Simulation summary

NiSbS (space group P213), (110) surface, ending in S over Ni by r2SCAN meta-GGA -> surface energy 0.7 J/m²
RhPt6Au (space group C2/m) by r2SCAN meta-GGA -> sizes of spin moments (with spin-orbit coupling, Rh) 0.87 μB, sizes of spin moments (with spin-orbit coupling, Pt) 0.23 μB, net spin moment (with spin-orbit coupling) 2.21 μB per formula unit
As1 Bi1 Ca2 (space group #123) by r²SCAN+rVV10 -> plasma frequency 6.25 eV, rms Fermi velocity 10.1 ×10⁵ m/s, resistivity times mean free path 13.5 ×10⁻¹⁶ Ω m², lowest plasma frequency 2.25 eV, highest plasma frequency 7.49 eV, resistivity times mean free path along best axis 9.48 ×10⁻¹⁶ Ω m²
TiPd3Au4 (space group Immm) by r2SCAN meta-GGA (remark: metallic, and in good metals electrons carry most of the heat) -> bulk over shear modulus 3.51, longitudinal sound speed 3.95 km/s, transverse sound speed 1.80 km/s, mean sound speed 2.02 km/s, Debye temperature 238 K, minimum lattice thermal conductivity 0.66 W/(m K)
Cd1 Mg5 (space group #189) by PET-MAD-S 1.6 (machine-learned potential) -> volume 22 Å³ per atom
Cu2V1.5As0.5O7 (space group C2/c), random alloy by r2SCAN meta-GGA -> mean nearest neighbour distances (V–O) 1.72 Å, mean nearest neighbour distances (As–O) 1.69 Å
Se1 Si1 Y2 (space group #141) by r2SCAN meta-GGA -> interband ε2 (0.5 eV) 18, interband ε2 (0.75 eV) 17, interband ε2 (1 eV) 15, interband ε2 (1.25 eV) 14, interband ε2 (1.5 eV) 13, interband ε2 (2 eV) 8.6
CaCu5-type lanthanum pentanickel by r2SCAN meta-GGA -> interband ε2 (3 eV) 12, interband ε2 (5 eV) 7.6
LiPtGa2 (space group Fm-3m) by r2SCAN meta-GGA -> superconducting gap 0.12 meV, London penetration depth 33 nm, coherence length 1400 nm, Sommerfeld coefficient with phonon enhancement 3.0 mJ/(K² mol of formula units), states of both spins at Fermi level 0.21 per eV per atom, plasma energy 7.3 eV
Al7 Ti1 (space group #225) by SevenNet-l3i5 (machine-learned potential) -> bulk modulus 95 GPa
orthorhombic lanthanum gallate (space group #62), Ga-on-La antisite (Ga_{La}) by DD-RSH-CAM -> transition level above valence band (+2/0) 1.54 eV, transition level below conduction band (+2/0) 4.93 eV, transition level above valence band (0/-2) 4.36 eV, transition level below conduction band (0/-2) 2.12 eV
Ta1 W1 (space group #74) by r2SCAN meta-GGA -> rms displacement at 298 K (Ta, a) 0.055 Å, rms displacement at 298 K (Ta, b) 0.054 Å, rms displacement at 298 K (Ta, c) 0.052 Å, rms displacement at 298 K (W, a) 0.052 Å, rms displacement at 298 K (W, b) 0.052 Å, rms displacement at 298 K (W, c) 0.052 Å
BaMg(CO3)2 (space group R-3c), holes by HSE06+SOC -> Seebeck coefficient at 300 K (doping 1e+18 per cm³) 624 μV/K, Seebeck coefficient at 300 K (doping 1e+19 per cm³) 426 μV/K, Seebeck coefficient at 300 K (doping 1e+20 per cm³) 234 μV/K, Seebeck coefficient at 300 K (doping 1e+21 per cm³) 81 μV/K
Mn4CrSe8 (space group R-3m), neutral Se vacancy (3-fold site), 26-atom cell by DFT (PBEsol) -> mean outward shift of the defect site's first shell of neighbours 0.247 Å, largest shift of a host atom 0.391 Å
K3 Ni5 O10 (space group #8), temperature: 300 by Boltzmann equation in PET-OMat, on a structure that the potential relaxed and DFT didn't -> mean width of the phonons, as a share of their frequency, at 300 K by the Boltzmann equation in a learned potential 5.69 %, share of the lattice thermal conductivity that is tunnelling between modes at 300 K by the Boltzmann equation in a learned potential 31.79 %, share of the heat-carrying phonons' scattering that is by four-phonon collisions at 300 K by the Boltzmann equation in a learned potential 7.8 %, free path beyond which half of the heat is carried at 300 K by the Boltzmann equation in a learned potential 3.2 nm
Ba4 Ga3 Pt2 (space group #12) by r2SCAN meta-GGA -> shear modulus 15.1 GPa, Young's modulus 39.3 GPa, Poisson ratio 0.31, density 7.04 g/cm³, hydrostatic bulk modulus 32.8 GPa, universal anisotropy index 0.78
Cu1 Hf1 Ni1 (space group #107) by r2SCAN meta-GGA -> unscreened plasma energy of free electrons 4.40 eV, least unscreened plasma energy over polarisations 3.82 eV, lowest plasmon 13.43 eV, interband onset 0.42 eV, sunlight absorbed by an opaque piece 53 %, daylight through a 10 nm film 23 %
Na3Zn2O4 (space group Pnnm) by r2SCAN meta-GGA -> mean Bader charge (Na) 0.86 e, mean Bader charge (Zn) 1.24 e, mean Bader charge (O) -1.27 e
a-Zr0.3333O0.6667, interstitial Zn (Zn_{i}), mean over sites by HSE06 hybrid DFT (remark: this method missed its lab check; a learned potential made the glass) -> vertical level above valence band (charge +1 to +2) 2.19 eV, vertical level below conduction band (charge +1 to +2) 2.99 eV, vertical level above valence band (charge +1 to 0) 4.56 eV, vertical level below conduction band (charge +1 to 0) 0.62 eV, vertical level above valence band (charge 0 to +1) 2.26 eV, vertical level below conduction band (charge 0 to +1) 2.95 eV
Mg1 Sc1 Zr2 (space group #123) by r2SCAN meta-GGA -> absorption of a small sphere in water (400 to 700 nm) 16 μm²/μm³, absorption of a small sphere in water (700 to 1350 nm) 5.2 μm²/μm³
As1 Br2 Ir1 (space group #156) by r²SCAN+rVV10 -> energy above hull 49 meV/atom, cohesive energy 3.81 eV/atom, density 7.43 g/cm³, formation energy with spin-orbit coupling -0.393 eV/atom
Cd2 S1 Te1 (space group #160) by r²SCAN+rVV10 -> lattice thermal conductivity in its best direction at 300 K by the Boltzmann equation in r2SCAN 3.71 W/(m K)
Cd1 Mg2 Se4 Zn1 (space group #121) by LC-ωPBE -> calculated band gap 7.4 eV
Pd5AgP (space group P4/mmm) by r2SCAN meta-GGA -> plasma energy (a) 5.0 eV, plasma energy (c) 4.8 eV
Mn3 Si4 Zr2 (space group #14) by r2SCAN meta-GGA -> elastic constant (C44) 89.0 GPa, elastic constant (C55) 91.9 GPa, elastic constant (C66) 120 GPa, elastic constant (C15) -20.5 GPa, elastic constant (C25) -6.2 GPa, elastic constant (C35) 10.4 GPa
C7H15ClN2O4 (space group #1) by r²SCAN+rVV10 -> elastic constant (C24) -1.0 GPa, elastic constant (C25) -1.5 GPa, elastic constant (C26) -0.1 GPa, elastic constant (C34) -5.4 GPa, elastic constant (C35) 0.9 GPa, elastic constant (C36) -1.3 GPa
MgCdTe2 (space group P4/mmm), 1 + 1 superlattice by DFT (PBEsol) (remark: doubtful: two programs disagree under PBEsol) -> extinction coefficient at 193 nm 2.381
V4MoS8 (space group P63/mmc) by r2SCAN meta-GGA -> site moments (Mo) 1.33 μB
Ge4 Mg1 Sr2 Zn3 (space group #115) by r2SCAN meta-GGA -> field gradient Vzz (Sr) 2.28 ×10²¹ V/m², field gradient's asymmetry (Sr) 0.37, quadrupole coupling size (Sr) 16.8 MHz, highest NQR line (Sr) 2.77 MHz, field gradient Vzz (Mg) -0.77 ×10²¹ V/m², field gradient's asymmetry (Mg) 0.00
ZnInPS (space group R3m), Er on In's site, in the growth that favours it most by r²SCAN with HSE06 band edges -> formation energy with Fermi level at valence band top (charge 0) 1.54 eV
Ca2 Mn1 Se3 (space group #63) by r²SCAN+rVV10 -> calculated band gap 1.9 eV
La1 Ni4 Sn1 (space group #65) by r2SCAN meta-GGA -> reflectance (450 nm) 50 %, reflectance (550 nm) 57 %, reflectance (633 nm) 63 %, reflectance (650 nm) 63 %